Computed values

Compound & Space group & Case & Method & Remark & Result \\
\hline
Mn5GeB2 (101) & I4/mcm & outermost layer B, subsurface Mn and Mn & DFT-r2SCAN & - & workfunction 4.36 eV \\
CsPdRhF6 & Imma & - & DFT-HSE06 & - & theoretical E_gap 3.11 eV \\
KTl3Be2F8 & P-3m1 & - & DFT-r2SCAN & - & electron occupation of the 2p subshell per fluorine atom 5.6; centroid of the occupied F 2p PDOS (E_VBM = 0) -2.41 eV \\
YbRh3Ga2 & P6/mmm & - & DFT-r2SCAN & the magnetic order is undecided & maximum magnetic moment on an individual atom 0.30 μ_B; Js 0.04 T; absolute value of the spin polarization at EF 57 %; energy of the lowest non-ferromagnetic order relative to the ferromagnetic state 1 meV per magnetic atom \\
Au4ZnGa7 (221) & P-43m & - & DFT-r2SCAN & - & specific surface energy 0.83 J/m^2 \\
Zn3Cr4PaO12 & Im-3 & - & r2SCAN+U & - & CIELAB lightness L* 51; a* 2; CIE b* 0.00; chroma (C*ab) 2 \\
Cu2ZnIn2S5 & Cm & antisite Zn on the In sublattice, site 2a at 0.8 0 0.82, in the growth that favours it most & r2SCAN with HSE06 band edges & - & E_form at the VBM (q = 0) 0.38 eV; E_form at the VBM (q = -1) 0.46 eV \\
Al4PAs3 & Amm2 & - & DFT (LDA) & - & hole effective mass mh* harmonically averaged over directions 0.261 mₑ \\
CaCu2SiSe4 & I-42m & - & DFT-r2SCAN & - & powder SHG coefficient 14.9 pm/V; max. d_SHG (all polarizations parallel) 20.4 pm/V; Miller δ 0.069 pm/V \\
MoAl5 & P6_322 & W substitutional on Al (site 3 of 3), 1 in 30 & DFT-PBEsol & - & substitution energy E_sub 1.28 eV \\
Ac2HgO2S2 & P-3m1 & - & r2SCAN+rVV10 & - & principal EFG component Vzz at the S site 15.5 ×10²¹ V/m²; S-site field-gradient asymmetry parameter 0.00; magnitude of the S quadrupole coupling constant 25.9 MHz; highest-frequency S NQR line 13.0 MHz \\
scandium orthotantalate & I4_1md & - & DFT-r2SCAN & - & magnetic moment per atom 0.00 μB per atom \\